Simulation summary

Task: estimate the r2SCAN result for a random alloy of Ca0.75Cr0.25O [Fm-3m].
Answer: mixing enthalpy 23.4 meV atom⁻¹, interaction parameter of mixing Ω_mix 0.250 eV per shared site, total spin moment per atom 0.00 μB per atom, crystallographic density D_x 3.77 g/cm³ and volume in excess of the Vegard's law prediction 1.5 %

Task: estimate the r2SCAN+rVV10 result for intermetallic CoPdNi4 [P3m1] (uniaxial strain ε = +1.2% along [11-20]).
Answer: net magnetic moment μ 0.9 μB per atom

Q: What does HSE06 + spin-orbit coupling give for a CdSe0.8125S0.1875/InAs0.1875P0.75Sb0.0625 heterostructure on GaSb(110)?
A: The valence band offset (CdSe0.8125S0.1875 relative to InAs0.1875P0.75Sb0.0625) is -0.765 eV, the theoretical bandgap of CdSe0.8125S0.1875 is 1.44 eV and the theoretical bandgap of InAs0.1875P0.75Sb0.0625 is 0.574 eV.

Q: What does r2SCAN give for the radium scandium oxide Ra2Sc2O5 [Pbam]?
A: The ⟨q_Bader⟩(Ra) is 1.56 e, the ⟨q_Bader⟩(Sc) is 2.01 e and the ⟨q_Bader⟩(O) is -1.43 e.

Q: What does r2SCAN give for the actinium zinc protactinium nitride AcZnPa2N5 [I4/mcm]?
A: The average atomic basin volume of zinc from Bader analysis is 10.4 Å^3, the average atomic basin volume of actinium from Bader analysis is 20.9 Å^3, the average atomic basin volume of protactinium from Bader analysis is 15.8 Å^3 and the average atomic basin volume of nitrogen from Bader analysis is 12.8 Å^3.

Q: What does r2SCAN give for BaY2CuO5 (Y211) [Pnma]?
A: The shortest Cu–O distance is 1.97 Å, the shortest Y–O distance is 2.27 Å and the shortest Ba–O distance is 2.60 Å.

Q: What does HSE06 give for the rubidium thulium beryllium sulfide RbTmBeS3 [Cmcm] (remark: 4f levels left out)?
A: The theoretical E_gap is 3.6 eV.

Task: estimate the BLYP result for Si replacing Ga (4-fold site) in intermetallic Ca2TaIr4Ga3 [C222] (substitution level 1/9) (remark: doubtful: it includes the strain energy of another functional's geometry).
Answer: ΔE_sub -0.5 eV

Task: estimate the r2SCAN result for Sc8C3OS3 [R-3m].
Answer: (ρλ)_max (worst transport axis) 35.2 ×10⁻¹⁶ Ω m²

Q: What does r2SCAN+rVV10 give for amorphous SnSbTe (atomic ratio Sn:Sb:Te = 13:8:79) (remark: a learned potential made the glass; this method failed its lab check; its conductivities tend to be low)?
A: The thermal conductivity (Allen-Feldman, 100 K) is 0.154 W/m-K, the thermal conductivity (Allen-Feldman, 150 K) is 0.159 W/m-K, the thermal conductivity (Allen-Feldman, 200 K) is 0.161 W/m-K, the thermal conductivity (Allen-Feldman, 250 K) is 0.162 W/m-K, the thermal conductivity (Allen-Feldman, 400 K) is 0.163 W/m-K and the thermal conductivity (Allen-Feldman, 500 K) is 0.163 W/m-K.

Q: What does r2SCAN+rVV10 give for C35H24N2O14Rh2 [P-1]?
A: The electron density-of-states effective mass is 4.4 m_0, the conduction band effective density of states N_c at 300 K is 2.3e+20 cm⁻³, the spacing of the two lowest CBs is 0.39 eV, the hole effective mass m_h* is 2.3 m_0, the hole DOS mass m_dh is 6.9 m_0 and the 300 K effective density of valence-band states N_V is 4.5e+20 cm⁻³.

Q: What does r2SCAN + spin-orbit coupling give for CrICl2 [C2/m]?
A: The m_orb(Cr) for M ∥ b is 0.006 μB.